First-principles data

Task: estimate the r2SCAN+rVV10 with HSE06 band edges result for orthorhombic TiP$_2$S$_6$(100) deposited on trigonal BaSb$_2$O$_6$(10$\bar{1}$2).
Answer: valence band offset E$_v$(TiP$_2$S$_6$) − E$_v$(BaSb$_2$O$_6$) 2.10 eV and conduction band offset E$_c$(TiP$_2$S$_6$) − E$_c$(BaSb$_2$O$_6$) -0.44 eV

Task: estimate the r2SCAN+rVV10 with HSE06 band edges result for Fm-3m CaF2(111) on R3m MoS2(0001).
Answer: valence band offset E$_v$(CaF$_2$) − E$_v$(MoS$_2$) -4.16 eV and conduction band offset E$_c$(CaF$_2$) − E$_c$(MoS$_2$) 3.92 eV

Task: estimate the r2SCAN+rVV10 with HSE06 band edges result for monoclinic MgMoO$_4$(110) deposited on cubic Si(111).
Answer: valence band offset E$_v$(MgMoO$_4$) − E$_v$(Si) -3.81 eV and conduction band offset E$_c$(MgMoO$_4$) − E$_c$(Si) 0.194 eV

Task: estimate the r2SCAN+rVV10 with HSE06 band edges result for a tetragonal potassium tetrachloroplatinate (111)/cubic silicon(110) stack, coincidence cell 3.
Answer: valence band offset E$_v$(K$_2$PtCl$_4$) − E$_v$(Si) -1.89 eV and conduction band offset E$_c$(K$_2$PtCl$_4$) − E$_c$(Si) 0.0693 eV

Q: What does r2SCAN+rVV10 with HSE06 band edges give for monoclinic InTaO$_4$(110) deposited on cubic BN(110)?
A: The valence band offset E$_v$(InTaO$_4$) − E$_v$(BN) is -1.94 eV and the conduction band offset E$_c$(InTaO$_4$) − E$_c$(BN) is -2.37 eV.

Task: estimate the r2SCAN+rVV10 with HSE06 band edges result for rhombohedral BaTiF$_6$(01$\bar{1}$2) deposited on monoclinic MgWO$_4$(110).
Answer: valence band offset E$_v$(BaTiF$_6$) − E$_v$(MgWO$_4$) -2.08 eV and conduction band offset E$_c$(BaTiF$_6$) − E$_c$(MgWO$_4$) -0.251 eV

Task: estimate the r2SCAN+rVV10 with HSE06 band edges result for cubic ZnSe(100) deposited on tetragonal Cu$_2$HgGeS$_4$(001).
Answer: valence band offset E$_v$(ZnSe) − E$_v$(Cu$_2$HgGeS$_4$) 0.360 eV and conduction band offset E$_c$(ZnSe) − E$_c$(Cu$_2$HgGeS$_4$) 1.62 eV

Q: What does r2SCAN+rVV10 with HSE06 band edges give for cubic NaCl(110) deposited on orthorhombic AlGaN$_2$(100) [wurtzite (11-20)]?
A: The valence band offset E$_v$(NaCl) − E$_v$(AlGaN$_2$) is -2.74 eV and the conduction band offset E$_c$(NaCl) − E$_c$(AlGaN$_2$) is -0.443 eV.

Task: estimate the r2SCAN+rVV10 with HSE06 band edges result for tetragonal ZrO$_2$(001) deposited on tetragonal BaCu$_2$O$_2$(001).
Answer: valence band offset E$_v$(ZrO$_2$) − E$_v$(BaCu$_2$O$_2$) -4.52 eV and conduction band offset E$_c$(ZrO$_2$) − E$_c$(BaCu$_2$O$_2$) -1.41 eV

Q: What does r2SCAN+rVV10 with HSE06 band edges give for tetragonal CuGaTe$_2$(110) deposited on tetragonal CdSnAs$_2$(110) (remark: not checked against measurements)?
A: The valence band offset E$_v$(CuGaTe$_2$) − E$_v$(CdSnAs$_2$) is 0.10 eV and the conduction band offset E$_c$(CuGaTe$_2$) − E$_c$(CdSnAs$_2$) is 1.11 eV.

Task: estimate the r2SCAN+rVV10 with HSE06 band edges result for tetragonal AgLaOS(001) deposited on cubic ScN(100).
Answer: valence band offset E$_v$(AgLaOS) − E$_v$(ScN) -0.27 eV and conduction band offset E$_c$(AgLaOS) − E$_c$(ScN) 1.20 eV

Task: estimate the r2SCAN+rVV10 with HSE06 band edges result for orthorhombic AlInN$_2$(100) [wurtzite (11-20)] deposited on monoclinic BiO$_2$(100).
Answer: valence band offset E$_v$(AlInN$_2$) − E$_v$(BiO$_2$) 1.16 eV and conduction band offset E$_c$(AlInN$_2$) − E$_c$(BiO$_2$) 1.37 eV